Computed values

## Cs₂Au₃Zn₃ (R3̄m, No. 166)
r2SCAN results
cell volume (hexagonal axes, Z = 3): 697.9 Å³

## LaSc₃Te₆ (P2₁/m, No. 11)
r2SCAN results
cell volume: 609.2 Å³
number of formula units Z: 2

## Ba₄Ti₂O₅Cl₄ (P4/mmm, No. 123)
r²SCAN+U results
cell volume (15 atoms): 297.0 Å³

## Ru₅CoAl₆ (Cmmm, No. 65)
r2SCAN results
cell volume V (24 atoms): 311.5 Å³

## TiTe₂ (P6₃mc, No. 186)
r²SCAN+D3(BJ)-ATM+SOC results
unit cell volume: 167.1 Å³
number of formula units Z: 2
volume per atom: 27.85 Å³

## Hg₃BiClI₂ (Pm, No. 6)
B1WC results
conventional cell volume (Z = 1): 253.4 Å³

## NaAlO₂ (P4/nmm, No. 129)
r2SCAN results
cell volume (Z = 2): 95.84 Å³

## Sc2Ag4Zn5 (Fmmm)
r2SCAN results
unit cell volume (44 atoms): 793.8 Å³
volume per atom: 18.04 Å³